DFT results

| Compound | Symmetry | Method | Remark | Total spin moment [μB per formula unit] |
|---|---|---|---|---|
| HfVO₄ (hafnium vanadium oxide) | Cmmm, no. 65 | PBEsol | other calculations of this phase find no net moment | 1.00 |